{"formula": "AlGaY2O6", "sg": "P-6m2", "xc": "DFT-PBEsol", "conventional cell volume (10 atoms) [Å³]": 119.8}
{"formula": "SrLa2YCo", "sg": "P4/mmm", "xc": "DFT (r2SCAN)", "conventional cell volume [Å³]": 171.6, "number of atoms in the cell": 5, "volume per atom [Å³]": 34.33}
{"formula": "Os4Be2Si3", "sg": "Cmmm", "xc": "DFT (r2SCAN)", "conventional cell volume (36 atoms) [Å³]": 425.2}
{"formula": "MgBaTe2", "sg": "Cmcm", "xc": "PET-OMat-S (machine-learned potential)", "conventional cell volume [Å³]": 601.3, "number of atoms in the cell": 16}
{"formula": "CdCsI2Br", "sg": "Pmmm", "xc": "PBEsol+D3", "conventional cell volume (Z = 1) [Å³]": 184.6}
{"formula": "Mg2STe", "sg": "I-42d", "xc": "DFT (LDA)", "conventional cell volume [Å³]": 430.8, "number of formula units Z": 4}
{"formula": "VNbC2", "sg": "R-3m", "xc": "PET-MAD-S 1.6 (machine-learned potential)", "conventional cell volume (hexagonal axes) [Å³]": 122.2, "number of formula units Z": 3}
{"formula": "AuAg", "sg": "P-6m2", "xc": "DFT-PBE", "conventional cell volume (2 atoms) [Å³]": 35.69, "volume per atom [Å³]": 17.84}